DFT results

We ran r²SCAN on Sc2PtAg [P4/mmm] (on the lattice of Sc2NiAg) and found that its computed band gap is 0.00 eV. We ran HSE12 on a (11-20) slab of TiPd4Al3 intermetallic [R-3m] (d_slab = 10.9 Å) and found that its work function is 4.60 eV.